formula	symmetry	functional	remark	result
Ca3MnIrO6	R-3c	PBE+U	another spin order may be lower	total magnetic moment per formula unit 4.00 μB
CuMgMn3O8	Cm	r2SCAN+U	-	magnetic moment per formula unit 0.00 μB
MgBe<sub>2</sub>Al<sub>2</sub>C<sub>3</sub>	P-3m1, #164	r²SCAN	-	net magnetic moment 0.00 μB/formula unit
Hf<sub>2</sub>Nb<sub>3</sub>CrN<sub>6</sub>	P3m1, #156	HSE06	another spin order may be lower	magnetic moment per formula unit 1.89 μB
Tl2WO4	C2/m	PBE	-	magnetic moment 0.00 μB per formula unit
Sc<sub>3</sub>RuC<sub>4</sub>	Immm, #71	r²SCAN	-	net moment 0.00 μB/formula unit
Pb3O2	Pbcm	r2SCAN+rVV10	-	magnetic moment per formula unit 0.00 μB
K<sub>2</sub>BeSiH<sub>6</sub>	P3m1, #156	r²SCAN	-	total magnetic moment 0.00 μB/formula unit
L12 uranium trialuminide	-	r2SCAN0	in its own antiferromagnetic order	total magnetic moment 0.00 μB/formula unit
Be<sub>12</sub>V	I4/mmm, #139	PBEsol	-	net magnetic moment 0.41 μB per formula unit
GaSiPN<sub>4</sub>	I2<sub>1</sub>2<sub>1</sub>2<sub>1</sub>, #24	r²SCAN	-	net moment 0.00 μB per formula unit
CaY2H4O2	Imm2	r2SCANh	-	magnetic moment 0.00 μB/formula unit
TlSc<sub>4</sub>S<sub>6</sub>	Cmcm, #63	r2SCAN+rVV10	-	magnetic moment per formula unit 0.00 μB
K<sub>2</sub>PdF<sub>4</sub> (potassium tetrafluoropalladate(II))	P4/mmm, #123	r²SCAN	-	total magnetic moment 0.00 μB per formula unit
Sc<sub>3</sub>CuZn<sub>2</sub>	P4/mmm, #123	r²SCAN	-	magnetic moment 0.00 μB/formula unit
FrMoO<sub>3</sub>F	Cmm2, #35	r2SCAN+rVV10	-	net moment 0.00 μB per formula unit
CoPtFe	P3m1, #156	WC	another spin order may be lower	total magnetic moment 4.59 μB per formula unit
CoBeGe2P4	I-4	r²SCAN	-	magnetic moment 3.00 μB/formula unit
TiVP<sub>2</sub>	Pnnm, #58	r²SCAN	-	net magnetic moment 0.00 μB/formula unit
Nb<sub>3</sub>Cr<sub>2</sub>In	Fd-3m, #227	r²SCAN	-	total magnetic moment per formula unit 2.27 μB
In2Bi	P63/mmc	LDA	-	total magnetic moment per formula unit 0.00 μB
Ir<sub>2</sub>Pd<sub>3</sub>	R-3m, #166	r²SCAN	-	total magnetic moment per formula unit 0.00 μB
Ba2ZrTiO6	Fm-3m	HSE06	-	net magnetic moment per formula unit 0.00 μB
Mg<sub>6</sub>Ag<sub>5</sub>Tl	P4/mmm, #123	r²SCAN	-	magnetic moment per formula unit 0.00 μB
A15 Zr3Au	Pm-3n	r²SCAN	-	net moment 0.00 μB per formula unit
Fe8AuB8	Pmmn	r²SCAN	the magnetic order is undecided	net moment per formula unit 15.59 μB
V<sub>3</sub>Fe<sub>3</sub>C	Fd-3m, #227	r²SCAN	-	net magnetic moment 4.63 μB per formula unit
CoZn<sub>3</sub>Te<sub>4</sub>	P-42m, #111	LDA	-	net magnetic moment 0.00 μB/formula unit
NaCu<sub>4</sub>GaO<sub>4</sub>	I4<sub>1</sub>/a, #88	r²SCAN	-	magnetic moment 0.00 μB per formula unit
U<sub>2</sub>NiZnSn<sub>2</sub>	P-6m2, #187	r2SCAN+SOC	another spin order may be lower	total magnetic moment 5.61 μB per formula unit
BaBi<sub>2</sub>O<sub>6</sub>	P-31m, #162	rev-vdW-DF2	-	magnetic moment 0.00 μB per formula unit
orthorhombic Tb<sub>2</sub>TiO<sub>5</sub>	-	r2SCANh	4f moments left out	magnetic moment 0.00 μB per formula unit